DFT results

La2CaSnO6 [R-3]
functional: GGA-PBEsol
lowest zone-center optical phonon frequency (negative if imaginary): 97.82 cm^-1
coefficient of linear expansion at 300 K averaged over the three principal axes: -0.099 ppm/°C
macroscopic Grüneisen parameter at 300 K: -0.012
constant-pressure heat capacity at 300 K: 206.1 J/(mol K)
third-law entropy at 298.15 K: 239.9 J/(mol K)